When Ti2MnCu in Fm-3m is calculated with r2SCAN, the conventional cell volume (Z = 4) is 216.8 Å³.
When Ti3V2WRh3Ga3 in Imm2 is calculated with PBEsol, the conventional cell volume is 343.1 Å³ and the number of atoms in the cell is 24.